Simulation summary

Task: estimate the PBEsol+D3 result for Mg4SeTe3 in R3m.
Answer: conventional cell volume (hexagonal axes) 747.7 Å³, number of atoms in the cell 24 and volume per atom 31.15 Å³

Q: What does r²SCAN+rVV10 give for BiRuLa3 in Pm, #6?
A: The conventional cell volume (Z = 2) is 307.9 Å³.

Q: What does SevenNet-l3i5 (machine-learned potential) give for Cd3SeTe2 in Imm2?
A: The conventional cell volume is 410.3 Å³ and the number of atoms in the cell is 12.

Task: estimate the DFT (r2SCAN) result for Y2LiKO4 in R-3m, #166.
Answer: conventional cell volume (hexagonal axes) 337.7 Å³ and number of formula units Z 3

Task: estimate the r²SCAN+D3(BJ) result for HfNAt in Pmmn, #59.
Answer: conventional cell volume 149.2 Å³, number of atoms in the cell 6 and volume per atom 24.86 Å³

Q: What does DFT (PBEsol) give for ZrHf3O8 in Amm2, #38?
A: The conventional cell volume is 263.7 Å³, the number of formula units Z is 2 and the volume per atom is 10.99 Å³.

Q: What does GFN1-xTB (tight binding) give for GeSi3 in P3m1, #156?
A: The conventional cell volume is 180.4 Å³ and the number of formula units Z is 2.

Task: estimate the DFT (r2SCAN) result for Mn2CrSbO6 in P21/c.
Answer: conventional cell volume 211.2 Å³ and number of formula units Z 2

Task: estimate the r²SCAN+rVV10 result for MoTa4OSe9 in R3m, #160.
Answer: conventional cell volume (hexagonal axes, 45 atoms) 932.4 Å³ and volume per atom 20.72 Å³

Q: What does DFT (r2SCAN) give for GaPdNb in I4mm, #107?
A: The conventional cell volume is 93.00 Å³, the number of formula units Z is 2 and the volume per atom is 15.50 Å³.

Task: estimate the vdW-DF3-opt2 result for skutterudite RhSb3.
Answer: conventional cell volume 811.2 Å³, number of atoms in the cell 32 and volume per atom 25.35 Å³

Task: estimate the DFT (LDA) result for BaNaP in P-62m, #189.
Answer: conventional cell volume (Z = 3) 241.2 Å³

Task: estimate the PET-OMat-S (machine-learned potential) result for In4AuLiSr2 in Amm2, #38.
Answer: conventional cell volume 430.1 Å³ and number of atoms in the cell 16

Task: estimate the DFT (PBEsol) result for TiOHCl in Pmm2.
Answer: conventional cell volume (4 atoms) 48.10 Å³

Task: estimate the r²SCAN+SOC result for AuZn3Pt4 in Fmm2, #42.
Answer: conventional cell volume 477.7 Å³, number of atoms in the cell 32 and volume per atom 14.93 Å³

Q: What does PBE+D4 give for CuCaOSe in Pmmm, #47?
A: The conventional cell volume (4 atoms) is 73.77 Å³.